Calculated properties

SiC:H glass (45 at.% Si, 16 at.% C and 39 at.% H, ρ = 2.186 g/cm³) | r²SCAN+rVV10 (remark: a learned potential made the glass; the alloy has partly unmixed; this method failed its lab check; its conductivities tend to be low) | vibrational thermal conductivity at 600 K in the Allen–Feldman model: 0.635 W m-1 K-1
tetragonal Cr7 Ge1 (space group I4/mmm) | DFT (PBEsol) (remark: doubtful) | DOS within ~0.2 eV of E_F: 0.675 states/eV per atom | spin polarization around the Fermi energy: -10.07 % | largest atomic spin magnetic moment: 0.791 μ_B
monoclinic Bi1 Ca4 O13 P3 (space group P21/m) | HSE06 hybrid DFT | calculated band gap: 5.31 eV
NdSb2 (space group Cmce) | r2SCAN meta-GGA | ω_p (E ∥ a): 5.4 eV | b-axis plasma energy: 4.0 eV | plasma frequency ω_p along c: 0.95 eV
hexagonal Gd2O3 (space group P-3m1) | DFT (PBEsol) | maximum polar LO phonon wavenumber: 586 1/cm
tetragonal Si1 W2 (space group P4/nmm), (001) slab, slab: large | r2SCAN meta-GGA | ΔE_H2O* (r2SCAN): -0.31 eV
rhombohedral Au2 Ca1 Mg2 Zn2 (space group R-3m) | r2SCAN meta-GGA | enthalpy of formation: -0.49 eV per atom
monoclinic Cr1 S4 Te1 (space group P2/m), T = 300 K | r²SCAN+rVV10 | 50% quantile of the κ_L-weighted phonon frequency distribution for a 100 nm grain size: 86 1/cm | 90% quantile of the κ_L-weighted phonon frequency distribution for a 100 nm grain size: 183 1/cm
cubic Mn1 N2 O6 (space group Pa-3) | r²SCAN+U | enthalpy of formation: -0.80 eV per atom; vs experiment: Mn1 N2 O6 (orthorhombic): formation enthalpy = -576.3 kJ/mol, or -0.6637 eV/atom
rhombohedral Nb1 Ni5 Sn5 Ti4 (space group R3m) | r2SCAN meta-GGA | plasma energy: 1.68 eV | Fermi velocity v_F (rms): 2.48 ×10⁵ m/s | ρ·λ: 43.9 ×10⁻¹⁶ Ω m² | lowest free-carrier plasma energy: 1.03 eV | ħω_p (max): 1.92 eV | best-axis ρλ: 33.8 ×10⁻¹⁶ Ω m²
Ru2Si in contact with Si(110), with Be segregated at the interface | r2SCAN meta-GGA | interfacial energy per unit area (γ_int): -0.27 J m⁻²
trigonal Bi1 H2 I1 La2 (space group P-3m1) | HSE06 hybrid DFT | calculated band gap: 1.58 eV